With GGA-PBEsol, we obtain for monoclinic NiP2 [C2/c] (+1.5% biaxial strain in the (010) plane) a lowest zone-center optical phonon frequency (negative if imaginary) of 97.92 1/cm. Calculations on Sn7Ge9 [P3m1] with PET-OMAD-S (machine-learned potential) yield a lowest zone-center optical phonon frequency (negative if imaginary) of 20.27 1/cm.